DFT results

[LDA] ZnGeO2 [P4/nmm]: conventional cell volume (8 atoms) = 101.4 Å³, volume per atom = 12.68 Å³
[HSE] RuWN2 [P3m1] (remark: doubtful: it relaxed to a cell whose proportions differ from the given one's by over 8%): unit cell volume = 46.33 Å³, number of formula units Z = 1
[GGA-PBEsol] MgZnIn4O8 [F-43m]: unit cell volume = 715.4 Å³, number of formula units Z = 4
[SevenNet-0 (machine-learned potential)] CdBa2Sb2 [Cmc21]: conventional cell volume (20 atoms) = 794.1 Å³
[GGA-PBE] SnSiO4 [F-43m]: conventional cell volume = 547.1 Å³, number of formula units Z = 4
[r²SCAN] Ni15FeV4 [P4/mmm]: unit cell volume (20 atoms) = 218.8 Å³
[PET-OMAD-S (machine-learned potential)] scandium monogermanide [Cmcm]: unit cell volume = 148.4 Å³, number of atoms in the cell = 8
[r²SCAN] Sn2Nb4CN [P-3m1]: unit cell volume = 126.4 Å³, number of formula units Z = 1, volume per atom = 15.80 Å³